DFT results

r2SCAN+rVV10 predicts that NiSi2(111)/1L-ZrS3 has a unrelaxed work of separation of 0.360 J/m², a spacing of 3.06 Å, a work function of the contact of 4.646 eV and a change of vacuum level on adding the sheet of 0.115 eV. r2SCAN+rVV10 predicts that RhTe2/1L-ZrS2 has a unrelaxed work of separation of 0.282 J/m², a spacing of 3.28 Å, a work function of the contact of 5.169 eV and a change of vacuum level on adding the sheet of 0.186 eV. r2SCAN+rVV10 gives ZrSiSe/1L-GeS a unrelaxed work of separation of 0.319 J/m², a spacing of 3.16 Å, a work function of the contact of 4.88 eV and a change of vacuum level on adding the sheet of -0.114 eV. r2SCAN+rVV10 gives monolayer GaS on TiN(110) (remark: the sheet didn't stay whole) a unrelaxed work of separation of 1.758 J/m², a spacing of 2.358 Å, a work function of the contact of 3.096 eV and a change of vacuum level on adding the sheet of 1.459 eV. r2SCAN+rVV10 gives monolayer WSSe (S side down) on Pt(100) a unrelaxed work of separation of 1.49 J/m², a spacing of 2.26 Å, a work function of the contact of 5.83 eV and a change of vacuum level on adding the sheet of -1.64 eV. r2SCAN+rVV10 predicts that Ag(111)/1L-BiOI has a unrelaxed work of separation of 0.459 J/m², a spacing of 2.99 Å, a work function of the contact of 4.45 eV and a change of vacuum level on adding the sheet of -0.252 eV. r2SCAN+rVV10 gives Ca2N/1L-antimonene (remark: the sheet didn't stay whole) a unrelaxed work of separation of 1.75 J/m², a spacing of 2.83 Å, a work function of the contact of 3.57 eV and a change of vacuum level on adding the sheet of 0.153 eV. r2SCAN+rVV10 predicts that TaSe2/1L-GaSe has a unrelaxed work of separation of 0.249 J/m², a spacing of 3.477 Å, a work function of the contact of 5.610 eV and a change of vacuum level on adding the sheet of -0.233 eV.